Calculated properties

| crystal | symmetry | functional | bulk elastic modulus [GPa] |
|---|---|---|---|
| TiS | P6_3/mmc | GGA-PBEsol | 155 |